Computed values

compound  symmetry  theory  result
spinel Co3S4  -  DFT-PBE  cell volume 801.2 Å³; number of atoms in the cell 56
Ti2SeS  Imm2, No. 44  DFT-PBE  unit cell volume 128.6 Å³; number of formula units Z 2
Sr2NiIrO6  C2/m, No. 12  r2SCAN+U  volume of the conventional unit cell 243.4 Å³; number of atoms in the cell 20
Hg4Zn2Se5Te  P3m1, No. 156  Stillinger-Weber (force field)  unit cell volume (Z = 1) 323.9 Å³
RbIr2As2  I4/mmm, No. 139  optB88-vdW  volume of the conventional unit cell 228.8 Å³; number of atoms in the cell 10; volume per atom 22.88 Å³
Ca3AgHClF3  Imm2, No. 44  DFT-r2SCAN  unit-cell volume 316.6 Å³; number of atoms in the cell 18
CoRhP  Pnma, No. 62  DFT-PBE  cell volume 142.1 Å³; number of atoms in the cell 12
Pd  Im-3m  DFT (LDA)  conventional cell volume (2 atoms) 28.60 Å³; volume per atom 14.30 Å³
ScIn3S6  R3, No. 146  r2SCANh  unit-cell volume (hexagonal axes) 656.7 Å³; number of formula units Z 3; volume per atom 21.89 Å³
AgV2S4  P3m1  r2SCAN+rVV10  volume of the conventional unit cell 118.9 Å³; number of formula units Z 1
K3CoGe2O7  C2/c  PBE+U  unit cell volume (Z = 4) 920.4 Å³
orthorhombic bixbyite Mn2O3  -  r2SCAN+D4  cell volume (Z = 16) 826.4 Å³
RuAgAs  P4/nmm  DFT-r2SCAN  unit cell volume (Z = 2) 101.7 Å³; volume per atom 16.95 Å³
Na2SrSiS4  I-42m, No. 121  DFT-PBEsol  volume of the conventional unit cell (Z = 2) 368.5 Å³
CsB2AsO6  Ima2, No. 46  r2SCAN+rVV10  cell volume V (Z = 4) 474.0 Å³; volume per atom 11.85 Å³
NbAs2  C2/m, No. 12  DFT-r2SCAN  unit cell volume 218.3 Å³; number of formula units Z 4; volume per atom 18.19 Å³